formula  space group  system  theory  result
Sc4S3O5  Cm  -  PBEsol  static dielectric constant 12.8
Bi6IrRh  C2/m  -  r2SCAN+rVV10  plasma frequency 1.01 eV; rms Fermi velocity 4.42 ×10⁵ m/s; resistivity times mean free path 237 ×10⁻¹⁶ Ω m²; lowest plasma frequency 0.99 eV; highest plasma frequency 1.05 eV; resistivity times mean free path along best axis 230 ×10⁻¹⁶ Ω m²
EuTl2Cl8  P2/c  -  r2SCAN+rVV10  mean Bader charge (Tl) 1.33 e; mean Bader charge (Eu) 1.77 e; mean Bader charge (Cl) -0.55 e
Cu5Au  P4/mmm  -  BLYP  calculated band gap 0.00 eV
CuTiZr2  P4/mmm  -  WC  formation energy -0.07 eV per atom
NbCa5N4F2  Amm2  -  r2SCAN  bulk over shear modulus 2.09; longitudinal sound speed 5.92 km/s; transverse sound speed 3.20 km/s; mean sound speed 3.57 km/s; Debye temperature 421 K; minimum lattice thermal conductivity 1.1 W/(m K)
Ce2Cs2O5  C2/m  -  r2SCAN shifted to the HSE06 gap  refractive index at 589 nm (along b) 1.87; refractive index at 589 nm (at 44° from a) 1.89; refractive index at 589 nm (at 34° from c) 1.95
TiGeO4  I-4m2  electrons  HSE06 with spin–orbit coupling  Seebeck coefficient at 900 K (doping 1e+18 per cm³) -708 μV/K; Seebeck coefficient at 900 K (doping 1e+19 per cm³) -510 μV/K; Seebeck coefficient at 900 K (doping 1e+20 per cm³) -312 μV/K; Seebeck coefficient at 900 K (doping 1e+21 per cm³) -120 μV/K